Calculated properties

| Compound | Symmetry | Functional | Result |
|---|---|---|---|
| Ti₂VRu₃ | P4/mmm, no. 123 | r²SCAN | ε″ (interband, 3 eV) 30; ε″ (interband, 5 eV) 14 |
| Y6As5P | C2/m | r²SCAN | ε″ (interband, 3 eV) 9.4; ε″ (interband, 5 eV) 9.2 |
| Pd3CuGa4 | R3 | r²SCAN | ε″ (interband, 0.5 eV) 20; ε″ (interband, 0.75 eV) 24; ε″ (interband, 1 eV) 26; ε″ (interband, 1.25 eV) 25; ε″ (interband, 1.5 eV) 27; ε″ (interband, 2 eV) 32 |
| SrCoRuP₂ | I-4m2, no. 119 | r²SCAN | ε″ (interband, 3 eV) 8.6; ε″ (interband, 5 eV) 5.6 |
| Ca₂Rh₄Sn₃ | Cmce, no. 64 | r²SCAN | ε″ (interband, 3 eV) 9.4; ε″ (interband, 5 eV) 6.3 |
| La₄Al₅Br₂ | Cmmm, no. 65 | r²SCAN | ε″ (interband, 0.5 eV) 33; ε″ (interband, 0.75 eV) 29; ε″ (interband, 1 eV) 22; ε″ (interband, 1.25 eV) 16; ε″ (interband, 1.5 eV) 16; ε″ (interband, 2 eV) 13 |
| Sc₆Mg₂N | Fm-3m, no. 225 | r²SCAN | ε″ (interband, 0.5 eV) 56; ε″ (interband, 0.75 eV) 51; ε″ (interband, 1 eV) 40; ε″ (interband, 1.25 eV) 26; ε″ (interband, 1.5 eV) 19; ε″ (interband, 2 eV) 13 |
| Y₂RuGa₃ | R-3m, no. 166 | r²SCAN | ε″ (interband, 3 eV) 14; ε″ (interband, 5 eV) 9.7 |
| AuTl2 | I4/mcm | r²SCAN | ε″ (interband, 0.5 eV) 76; ε″ (interband, 0.75 eV) 66; ε″ (interband, 1 eV) 58; ε″ (interband, 1.25 eV) 46; ε″ (interband, 1.5 eV) 27; ε″ (interband, 2 eV) 22 |
| 6R-CaGe2 | R-3m | r²SCAN | ε″ (interband, 0.5 eV) 0.71; ε″ (interband, 0.75 eV) 2.0; ε″ (interband, 1 eV) 3.5; ε″ (interband, 1.25 eV) 4.9; ε″ (interband, 1.5 eV) 8.0; ε″ (interband, 2 eV) 13 |
| LaAgPb | P6₃mc, no. 186 | r²SCAN | ε″ (interband, 3 eV) 10; ε″ (interband, 5 eV) 7.6 |
| Nb3Be2 | P4/mbm | r²SCAN | ε″ (interband, 3 eV) 17; ε″ (interband, 5 eV) 13 |
| Er₄Sb₃ | I-43d, no. 220 | r2SCAN+rVV10 | ε″ (interband, 0.5 eV) 91; ε″ (interband, 0.75 eV) 16; ε″ (interband, 1 eV) 11; ε″ (interband, 1.25 eV) 18; ε″ (interband, 1.5 eV) 15; ε″ (interband, 2 eV) 12 |
| Mg₃NiIr₂In₃ | P-62m, no. 189 | r²SCAN | ε″ (interband, 0.5 eV) 102; ε″ (interband, 0.75 eV) 46; ε″ (interband, 1 eV) 45; ε″ (interband, 1.25 eV) 29; ε″ (interband, 1.5 eV) 21; ε″ (interband, 2 eV) 14 |
| MgZrSb₂ | P-3m1, no. 164 | r2SCAN+rVV10 | ε″ (interband, 3 eV) 10; ε″ (interband, 5 eV) 13 |
| V₂Co₂Pd | P4/mbm, no. 127 | r²SCAN | ε″ (interband, 0.5 eV) 63; ε″ (interband, 0.75 eV) 66; ε″ (interband, 1 eV) 49; ε″ (interband, 1.25 eV) 38; ε″ (interband, 1.5 eV) 37; ε″ (interband, 2 eV) 38 |
| Ni₃Cu₂Zn₄ | C2/m, no. 12 | r²SCAN | ε″ (interband, 0.5 eV) 63; ε″ (interband, 0.75 eV) 51; ε″ (interband, 1 eV) 28; ε″ (interband, 1.25 eV) 19; ε″ (interband, 1.5 eV) 16; ε″ (interband, 2 eV) 12 |
| SrMg2PtAu | I4mm | r²SCAN | ε″ (interband, 3 eV) 7.3; ε″ (interband, 5 eV) 3.0 |
| Sc3MgN | Pm-3m | r²SCAN | ε″ (interband, 0.5 eV) 30; ε″ (interband, 0.75 eV) 23; ε″ (interband, 1 eV) 16; ε″ (interband, 1.25 eV) 16; ε″ (interband, 1.5 eV) 22; ε″ (interband, 2 eV) 16 |
| LaRh₂B₂ | I4/mmm, no. 139 | r²SCAN | ε″ (interband, 0.5 eV) 12; ε″ (interband, 0.75 eV) 12; ε″ (interband, 1 eV) 18; ε″ (interband, 1.25 eV) 20; ε″ (interband, 1.5 eV) 19; ε″ (interband, 2 eV) 15 |
| YZr2Zn | Immm | r²SCAN | ε″ (interband, 0.5 eV) 62; ε″ (interband, 0.75 eV) 34; ε″ (interband, 1 eV) 28; ε″ (interband, 1.25 eV) 30; ε″ (interband, 1.5 eV) 30; ε″ (interband, 2 eV) 21 |
| MgAu5Ge | P4/mmm | r²SCAN | ε″ (interband, 3 eV) 8.3; ε″ (interband, 5 eV) 4.7 |
| HfNb2Ir | F-43m | r²SCAN | ε″ (interband, 3 eV) 18; ε″ (interband, 5 eV) 13 |
| SrAg₂Zn | Pnma, no. 62 | r²SCAN | ε″ (interband, 0.5 eV) 73; ε″ (interband, 0.75 eV) 46; ε″ (interband, 1 eV) 32; ε″ (interband, 1.25 eV) 23; ε″ (interband, 1.5 eV) 21; ε″ (interband, 2 eV) 14 |
| HfZrCu₂Ge₄ | P4mm, no. 99 | r²SCAN | ε″ (interband, 3 eV) 17; ε″ (interband, 5 eV) 12 |
| NiGeSe | Pca2₁, no. 29 | r²SCAN | ε″ (interband, 0.5 eV) 4.1; ε″ (interband, 0.75 eV) 8.0; ε″ (interband, 1 eV) 24; ε″ (interband, 1.25 eV) 21; ε″ (interband, 1.5 eV) 24; ε″ (interband, 2 eV) 34 |
| SmRh | Pm-3m, no. 221 | r²SCAN | ε″ (interband, 0.5 eV) 72; ε″ (interband, 0.75 eV) 46; ε″ (interband, 1 eV) 31; ε″ (interband, 1.25 eV) 23; ε″ (interband, 1.5 eV) 18; ε″ (interband, 2 eV) 13 |
| Pd₂CuGa₈ | C2/m, no. 12 | r²SCAN | ε″ (interband, 0.5 eV) 83; ε″ (interband, 0.75 eV) 67; ε″ (interband, 1 eV) 54; ε″ (interband, 1.25 eV) 44; ε″ (interband, 1.5 eV) 37; ε″ (interband, 2 eV) 31 |
| Sr₂MgIr₄Ga₃ | P-4m2, no. 115 | r²SCAN | ε″ (interband, 3 eV) 13; ε″ (interband, 5 eV) 4.6 |
| In₅Sn₂Bi₅ | C2/m, no. 12 | r2SCAN+rVV10 | ε″ (interband, 0.5 eV) 215; ε″ (interband, 0.75 eV) 123; ε″ (interband, 1 eV) 75; ε″ (interband, 1.25 eV) 48; ε″ (interband, 1.5 eV) 35; ε″ (interband, 2 eV) 23 |
| La2NiPdGe2 | P-6m2 | r²SCAN | ε″ (interband, 3 eV) 10; ε″ (interband, 5 eV) 7.6 |
| AgTeSe₂ | P4/mmm, no. 123 | r2SCAN+rVV10 | ε″ (interband, 0.5 eV) 138; ε″ (interband, 0.75 eV) 81; ε″ (interband, 1 eV) 66; ε″ (interband, 1.25 eV) 29; ε″ (interband, 1.5 eV) 15; ε″ (interband, 2 eV) 6.4 |